When V4CN in C2/m is calculated with DFT (r2SCAN), the spin polarisation of the current, negative for the minority spin is 0.00 %, the lowest plasma frequency of any direction is 3.98 eV, the highest plasma frequency of any direction is 4.27 eV, the resistivity times mean free path is 11.2 10⁻¹⁶ Ω m², the resistivity times mean free path, along the best axis is 10.5 10⁻¹⁶ Ω m² and the resistivity times mean free path, along the worst axis is 11.7 10⁻¹⁶ Ω m². When the titanium niobium sulfide TiNbS4 in C2/m is calculated with DFT (r2SCAN), the spin polarisation of the current, negative for the minority spin is 0.00 %, the lowest plasma frequency of any direction is 1.46 eV, the highest plasma frequency of any direction is 4.38 eV, the resistivity times mean free path is 20.0 10⁻¹⁶ Ω m², the resistivity times mean free path, along the best axis is 12.9 10⁻¹⁶ Ω m² and the resistivity times mean free path, along the worst axis is 109.2 10⁻¹⁶ Ω m².